Simulation summary

We ran r²SCAN on V6FeSn (space group Pm-3) and found that its elastic shear modulus is 78 GPa.

When HfZr5P6 (space group C2/m) is calculated with r²SCAN, the elastic shear modulus is 84.3 GPa, the elastic modulus (E) is 211 GPa, the Poisson's ratio is 0.25, the crystal density is 6.17 g cm⁻³, the bulk modulus is 143 GPa and the universal elastic anisotropy index is 1.3.

When CaF2 (space group Fm-3m) is calculated with r²SCAN, the elastic shear modulus is 44.2 GPa, the elastic modulus (E) is 114 GPa, the Poisson's ratio is 0.29, the crystal density is 3.22 g cm⁻³, the bulk modulus is 89.6 GPa and the universal elastic anisotropy index is 0.38. In experiments on it, the shear modulus is 41.8 GPa (fluorite, isotropic polycrystalline average), the Young's modulus is 108 GPa (polycrystal), the Poisson's ratio is 0.283 (polycrystal, 298 K, Hill average computed from single-crystal elastic constants), the density is 3.2 g/cm³ (fluorite, colorless) and the bulk modulus is 81 GPa (fluorite, isothermal, zero pressure).

We ran r²SCAN on Hf2Nb2Fe4Ge3Si4 (space group I4/mmm) and found that its elastic shear modulus is 112 GPa and its elastic modulus (E) is 276 GPa.

When VFe2Pd6 (space group Fmmm) is calculated with r²SCAN, the elastic shear modulus is 60.7 GPa, the elastic modulus (E) is 163 GPa, the Poisson's ratio is 0.34, the crystal density is 10.4 g cm⁻³, the bulk modulus is 169 GPa and the universal elastic anisotropy index is 1.4.

We ran r2SCAN+rVV10 on Cu2WS4 (space group P-42m) and found that its elastic shear modulus is 19.1 GPa, its elastic modulus (E) is 47.2 GPa, its Poisson's ratio is 0.23, its crystal density is 4.85 g cm⁻³, its bulk modulus is 22.9 GPa and its universal elastic anisotropy index is 3.6.

When otavite (CdCO3) (space group R-3c) is calculated with r²SCAN, the elastic shear modulus is 36 GPa and the elastic modulus (E) is 97 GPa.

When Bi4Au3O12 (space group Im-3) is calculated with r²SCAN, the elastic shear modulus is 54.4 GPa, the elastic modulus (E) is 144 GPa, the Poisson's ratio is 0.33, the crystal density is 9.47 g cm⁻³, the bulk modulus is 139 GPa and the universal elastic anisotropy index is 0.21.